- Sc₃Fe₂Ge₇ (Cmmm): r²SCAN E_hull 143 meV/atom, E_coh 4.38 eV atom⁻¹, DOS(E_F) 0.50 per eV per atom, bare Sommerfeld coefficient 14.2 mJ/(mol K²), ρ 6.14 g/cm3
- VS₂ (P4₂/mnm): PBEsol+DMFT electronic specific heat coefficient 8.763 mJ/(mol K²)
- FeNiSe4 (P21/c): PBEsol+DMFT electronic specific heat coefficient 18.534 mJ/(mol K²)
- AgCuIn₂Sn₂S₈ (Imm2): r²SCAN heat capacity at 50 K and constant volume 95 J/(mol K), heat capacity at 100 K and constant volume 197 J/(mol K), heat capacity at 200 K and constant volume 291 J/(mol K), heat capacity at 298 K and constant volume 321 J/(mol K), heat capacity at 600 K and constant volume 342 J/(mol K), heat capacity at 1000 K and constant volume 346 J/(mol K)